Simulation summary

Calculations on monoclinic ZrHf2Te3S2Se [Cm, monoclinic] with DFT-LDA yield a mean density of states in a window of roughly ±0.4 eV centred on EF of 0.226 states/eV per atom.

Calculations on a neutral Ir vacancy defect (4-fold site) in hexagonal Ir6ScSi4 [P-6m2, hexagonal] (33-atom cell) with DFT (PBEsol) yield a mean density of states in a window of roughly ±0.4 eV centred on EF of 0.346 states/eV per atom.

With DFT (PBEsol), we obtain for In7N2P2Sb3 [R3m] a mean density of states in a window of roughly ±0.4 eV centred on EF of 0.149 states/eV per atom.

Calculations on monoclinic ordered Na2.5Li0.5As [C2/m, monoclinic] with DFT-LDA yield a mean density of states in a window of roughly ±0.4 eV centred on EF of 0.175 states/eV per atom.

Calculations on Cd3Zn2Sn [P4/mmm] with BLYP yield a mean density of states in a window of roughly ±0.4 eV centred on EF of 0.358 states/eV per atom.

Calculations on tetragonal AuTa3 [P4/mmm, tetragonal] with rSCAN yield a mean density of states in a window of roughly ±0.4 eV centred on EF of 0.852 states/eV per atom.

With DFT (PBEsol), we obtain for monoclinic CoBa2Ge [Cm, monoclinic] a mean density of states in a window of roughly ±0.4 eV centred on EF of 1.098 states/eV per atom, a spin polarisation near the Fermi level of -6.81 % and a highest Γ-point phonon frequency of the simulation cell of 217.8 cm^-1.

Calculations on neutral Ta on the Cu site in orthorhombic CuTaGe [Pnma, orthorhombic] (24-atom cell) with DFT-LDA yield a mean density of states in a window of roughly ±0.4 eV centred on EF of 0.385 states/eV per atom.

Calculations on SrCd6ZnAg3 [Amm2] (at 6 GPa) with r2SCAN meta-GGA yield a mean density of states in a window of roughly ±0.4 eV centred on EF of 0.367 states/eV per atom.

Calculations on trigonal TiWSi2C4 [P3m1, trigonal] (P3m1 order with 40% unlike pairs) with DFT-LDA (remark: doubtful: the average over energy may be far from the value at the Fermi level itself, and can even change the other way) yield a mean density of states in a window of roughly ±0.4 eV centred on EF of 0.272 states/eV per atom.

Calculations on a neutral Te vacancy defect in hexagonal W3TaSe6Te2 [P-6m2, hexagonal] (36-atom cell) with TM yield a mean density of states in a window of roughly ±0.4 eV centred on EF of 0.230 states/eV per atom.

Calculations on Cd on the In site in trigonal In2Se [P-3m1, trigonal] (1 in 18) with OFR2 (remark: doubtful) yield a mean density of states in a window of roughly ±0.4 eV centred on EF of 0.277 states/eV per atom.

With r²SCAN+D3(BJ)-ATM, we obtain for vanadium on the Cu site (next to 4 Al and 4 Cu) in beta1-AlCu3 [Fm-3m, cubic] (1 in 24) a mean density of states in a window of roughly ±0.4 eV centred on EF of 0.282 states/eV per atom, a spin polarisation near the Fermi level of -9.18 %, a total spin moment per cell of 2.962 Bohr magnetons and a highest spin magnetic moment among all atomic sites of 2.257 Bohr magnetons.

Calculations on tetragonal Sc3Y2 [I4/mmm, tetragonal] with mBEEF yield a mean density of states in a window of roughly ±0.4 eV centred on EF of 1.672 states/eV per atom.

With rev-vdW-DF2, we obtain for monoclinic ordered TiPtSe2.5Te1.5 [Pm, monoclinic] a mean density of states in a window of roughly ±0.4 eV centred on EF of 0.315 states/eV per atom.

Calculations on monoclinic Ga4Ni4ScMgLa2 [C2/m, monoclinic] with HSE12s yield a mean density of states in a window of roughly ±0.4 eV centred on EF of 0.637 states/eV per atom and an E_mix (ref. LaScNi2Ga2 and LaMgNi2Ga2, both P-3m1) of 13.34 meV per atom.

Calculations on rhombohedral GaPtRh2Sc4 [R-3m, rhombohedral] with r²SCAN+SOC yield a mean density of states in a window of roughly ±0.4 eV centred on EF of 0.499 states/eV per atom.

With vdW-DF-cx, we obtain for trigonal V4Hf2CN5 [P3m1, trigonal] (on the lattice of Hf2Ti4CN5) a mean density of states in a window of roughly ±0.4 eV centred on EF of 0.694 states/eV per atom.

With r2SCAN meta-GGA, we obtain for Cd on the Zn site (next to 3 Pt and 5 Zn) in triclinic Zn7Pt4Ca3 [P-1, triclinic] (1 in 14) a mean density of states in a window of roughly ±0.4 eV centred on EF of 0.360 states/eV per atom.

Calculations on CoIr3 [Pm-3m] with DFT-LDA yield a mean density of states in a window of roughly ±0.4 eV centred on EF of 1.431 states/eV per atom.

Calculations on rhombohedral Co17Y2 [R-3m, rhombohedral] with r2SCAN meta-GGA yield a mean density of states in a window of roughly ±0.4 eV centred on EF of 0.934 states/eV per atom, a spin polarisation near the Fermi level of -68.45 % and a highest spin magnetic moment among all atomic sites of 1.952 Bohr magnetons.

Calculations on HfRuGe [P-6m2] with HSE06 hybrid DFT yield a mean density of states in a window of roughly ±0.4 eV centred on EF of 0.453 states/eV per atom.

With r2SCAN meta-GGA, we obtain for monoclinic Fe5VS8 [Pm, monoclinic] a mean density of states in a window of roughly ±0.4 eV centred on EF of 0.657 states/eV per atom.

Calculations on neutral As on the Ga site in monoclinic ordered In0.25Ga0.5Al0.25As [C2/m, monoclinic] (32-atom cell) with BEEF-vdW yield a mean density of states in a window of roughly ±0.4 eV centred on EF of 0.364 states/eV per atom.

In experiments on Ga3U (Pm-3m), the ordered moment is 0.9 μB (for U, magnetically ordered state). With DFT-LDA, we obtain for tetragonal Ga3U [P4/mmm, tetragonal] (remark: not the ground state) a mean density of states in a window of roughly ±0.4 eV centred on EF of 1.747 states/eV per atom and a highest spin magnetic moment among all atomic sites of 0.938 Bohr magnetons.

With DFT (PBEsol), we obtain for Sb on the Te site in tetragonal MnPd2Te4 [I41/amd, tetragonal] (1 in 16) a mean density of states in a window of roughly ±0.4 eV centred on EF of 0.640 states/eV per atom, a spin polarisation near the Fermi level of -12.66 %, a total spin moment per cell of 10.23 Bohr magnetons and a highest spin magnetic moment among all atomic sites of 3.048 Bohr magnetons.

Calculations on cubic Pt3Nb [Pm-3m, cubic] with DFT (PBEsol) yield a mean density of states in a window of roughly ±0.4 eV centred on EF of 1.138 states/eV per atom and a highest Γ-point phonon frequency of the simulation cell of 170.1 cm^-1.

Calculations on Sn substituting for Zn (next to 2 Ga and 1 Zn) in Hf2Zn3Ga [Pmm2] (1 in 18) with HSE06 hybrid DFT yield a mean density of states in a window of roughly ±0.4 eV centred on EF of 0.323 states/eV per atom.

With r2SCAN meta-GGA, we obtain for a neutral N interstitial in Hf3CrAl2C2 [P3m1] (32-atom cell) a mean density of states in a window of roughly ±0.4 eV centred on EF of 0.350 states/eV per atom, a spin polarisation near the Fermi level of 8.66 %, a total spin moment per cell of 7.253 Bohr magnetons and a highest spin magnetic moment among all atomic sites of 2.053 Bohr magnetons.

With HSE06 hybrid DFT, we obtain for La on the Sr site (next to 3 Au and 4 Cu) in monoclinic CuAuSr2 [P21/m, monoclinic] (1 in 16) a mean density of states in a window of roughly ±0.4 eV centred on EF of 0.480 states/eV per atom.

Calculations on InGa3 [P4mm] with OFR2 yield a mean density of states in a window of roughly ±0.4 eV centred on EF of 0.383 states/eV per atom.

Calculations on monoclinic Sn4Cu3Ag9 [Pm, monoclinic] (-1.5% biaxial strain in the (010) plane) with DFT-LDA yield a mean density of states in a window of roughly ±0.4 eV centred on EF of 0.245 states/eV per atom.